DFT (r2SCAN) gives tetragonal Ca2Ni3CuSi4 (calcium nickel copper silicide) in P-4m2, No. 115 a Ca 3d partial density of states at the Fermi level per eV per Ca atom of 0.38, a Ni 3d partial density of states at the Fermi level per eV per Ni atom of 0.47, a Cu 3d partial density of states at the Fermi level per eV per Cu atom of 0.15 and a Si 3p partial density of states at the Fermi level per eV per Si atom of 0.44. r2SCAN shifted to the HSE06 gap gives tetragonal Li2AcAlO4 (lithium actinium aluminum oxide) in I-42m, No. 121 a n∞ of 1.81, an ε∞ of 3.26, a refractive index at a wavelength of 589 nm of 1.83, a birefringence in the long-wavelength limit of 0.032, a birefringence at 589 nm of 0.035 and an Abbe number of 52. r2SCAN + spin-orbit coupling predicts that hole transport in cubic Ru-Nb-Al compound Ru2NbAl in Fm-3m, No. 225 (remark: The undoped crystal's own electrons and holes change the coefficient by 10 μV/K or more up to 10²⁰ per cm³ at 300 K, up to 10²⁰ at 600 K and up to 10²⁰ at 900 K, and the second set's often at heavier doping and lower temperature too. Those values hang on the overlap, and on giving electrons and holes the same relaxation time. HSE06 gives these bands a gap of 0.19 eV) has a thermoelectric power at 900 K and a carrier density of 1e+18 cm⁻³ of 16 uV/K, a thermoelectric power at 900 K and a carrier density of 1e+19 cm⁻³ of 19 uV/K, a thermoelectric power at 900 K and a carrier density of 1e+20 cm⁻³ of 46 uV/K and a thermoelectric power at 900 K and a carrier density of 1e+21 cm⁻³ of 102 uV/K. DFT (r2SCAN) predicts that tetragonal Y-Ru-Pt compound Y4Ru3Pt in P4/mmm, No. 123 has an Im ε_inter at ħω = 0.5 eV of 116, an Im ε_inter at ħω = 0.75 eV of 40, an Im ε_inter at ħω = 1 eV of 21, an Im ε_inter at ħω = 1.25 eV of 14, an Im ε_inter at ħω = 1.5 eV of 14 and an Im ε_inter at ħω = 2 eV of 11.